Simulation summary

triclinic As2Cl6O [P-1] / PBE+D3 / magnetic moment: 0.00 μB per formula unit
hexagonal InCsO2 [P6_3/mmc] / r2SCAN / total magnetic moment: 0.00 μB/formula unit
triclinic Ga6Co3Fe3Zr [P-1] / r2SCAN (remark: the magnetic order is undecided) / magnetic moment: 0.00 μB/formula unit
half-Heusler LiAlSn [F-43m] / PBE / magnetic moment: 0.00 μB/formula unit
monoclinic Ni3Ag7 [C2/m] / HSE06 (remark: another spin order may be lower) / total spin moment per formula unit: 2.45 μB
trigonal Al3O4 [P-3] / r2SCAN / magnetic moment: 0.00 μB/formula unit
cubic cesium tetrathioantimonate [I-43m] / r2SCAN+rVV10 / net moment: 0.00 μB/formula unit
trigonal Au7Cu2PtCoO2 [P3m1] / r2SCAN+rVV10 (remark: the magnetic order is undecided) / total magnetic moment per formula unit: 0.00 μB
cubic Ta2Zr6C7 [Fm-3m] / r2SCAN / magnetic moment: 0.00 μB per formula unit
orthorhombic Cu2Tl2GeSe4 [Fmm2] / r2SCAN+rVV10 / magnetic moment: 0.00 μB/formula unit
monoclinic Pb2RuSrO6 [P2_1/c] / PBEsol (remark: another spin order may be lower) / total spin moment per formula unit: 1.69 μB
L10 FePt [P4/mmm] / BLYP / magnetic moment: 3.21 μB/formula unit
tetragonal Ag2CaSi2 [I4/mmm] / r2SCAN / magnetic moment: 0.00 μB per formula unit
perovskite yttrium chromite / r2SCAN / net magnetic moment per formula unit: 0.00 μB
tetragonal FeMgGe [P4/nmm] / PBEsol / total magnetic moment: 0.00 μB/formula unit
TaGa [Cmmm] / r2SCAN / magnetic moment: 0.00 μB/formula unit